Computed values

crystal, space group, functional, conventional cell volume (9 atoms) [Å³]
triclinic Pb₃SiO₅, #1, r2SCAN+rVV10, 143.5